Computed values

With PET-MAD-S 1.6 (machine-learned potential), we obtain for rhombohedral C2SiW in #160 a cell volume V (hexagonal axes) of 136.7 Å³, a number of atoms in the cell of 12 and a volume per atom of 11.40 Å³. With HSE06, we obtain for orthorhombic barium strontium sulfide (BaSr2S3) in #71 a cell volume of 371.0 Å³ and a number of formula units Z of 2.